Simulation summary

crystal  symmetry  system  functional  remark  result
La3Au8Al3  P-1  -  r2SCAN meta-GGA  -  N(E) within ~0.4 eV of EF 0.485 states/eV per atom
Ca4N2Se  Cmcm  -  r2SCAN meta-GGA  -  dimensionless Fröhlich coupling strength for electrons 1.51; binding energy of the electron polaron 65 meV; effective mass of the electron polaron 0.58 mₑ; valence-band Fröhlich constant 2.88; stabilisation energy of the hole polaron 129 meV; polaron effective mass mp* (holes) 3.4 mₑ
K2TeBr4I2  I4/m  -  PET-MAD-S 1.6 (machine-learned potential)  without LO-TO splitting  top zone-centre optical mode 184 1/cm
BiSb3Te6  R-3m  -  r²SCAN+rVV10  -  Pugh ratio (K/G) 1.55; longitudinal wave speed cL 2.92 km s⁻¹; shear wave velocity 1.72 km s⁻¹; average speed of sound 1.90 km s⁻¹; Debye temp. 176 K; minimum phonon thermal conductivity 0.34 W/(m K)
GeSb4S7  P21/m  p-type carriers  HSE06 + SOC  -  Seebeck coefficient (1e+18 cm⁻³ doping, 900 K) 691 μV/K; Seebeck coefficient (1e+19 cm⁻³ doping, 900 K) 494 μV/K; Seebeck coefficient (1e+20 cm⁻³ doping, 900 K) 299 μV/K; Seebeck coefficient (1e+21 cm⁻³ doping, 900 K) 128 μV/K
Lu2AlInO6  P21/c  -  DFT (PBEsol)  -  lowest zone-centre optic mode frequency (negative when imaginary) 68.36 1/cm; average high-frequency dielectric constant 4.416; orientationally averaged refractive index in the long-wavelength limit 2.102
TlGaCl2F4  C2/m  -  DFT (PBEsol)  -  θD^el 252.6 K
TiTa2AlC2  P63/mmc  Si at the Al position, 1-in-8 replacement  r2SCAN meta-GGA  -  unit cell dimension a 3.080 angstrom; c lattice constant 18.74 angstrom; mean distance between the dopant and its 12 nearest neighbours 2.936 angstrom; lattice volume change on a per-atom basis -0.589 %